DFT results

r²SCAN+rVV10 predicts that the (0001) MnPt3O8 surface (R-3m) (terminated by 4 O, with MnPt3 beneath, from the bulk band edges) has a surface IP of 7.46 eV.
HSE06 predicts that the (010) surface of AuScSnSeS2 (Cmcm) (ending in Sn over Au, from the bulk band edges) has a surface IP of 4.68 eV.
r²SCAN+rVV10 predicts that the (001) surface of SrGeS3 (C2/m) (ending in SrS3 over 2 Ge, from the bulk band edges) has a surface IP of 5.27 eV.
HSE06 predicts that the (110) surface of LiLa4CuO8 (Cmmm) (ending in half a plane of Li over La, from the bulk band edges) has a surface IP of 4.34 eV.
HSE06 predicts that the (010) surface of Ca2MgAl2Si3O12 (P-1) (ending in 2 O over MgAlO2, from the bulk band edges) has a surface IP of 8.46 eV.
HSE06 predicts that the (110) CuCd2GaTe4 surface (I-42m) (CuGaTe2-terminated, with Cd2Te2 beneath, from the bulk band edges) has a surface IP of 5.42 eV.
HSE06 gives the (110) surface of MgFeCrO4 (Imma) (ending in half a plane of Mg over 2 O, from the bulk band edges) a surface IP of 5.76 eV.
r²SCAN gives the (010) CsZn2HP2O8 surface (Cmce) (terminated by half a layer of CsH, with O beneath, from the bulk band edges) a surface IP of 5.80 eV.